1. NaCl-type plutonium monoantimonide: DFT-PBEsol cell volume (Z = 4) 233.3 Å³
2. Zr6InGa in Pm-3, cubic: rev-vdW-DF2 cell volume 170.3 Å³, number of formula units Z 1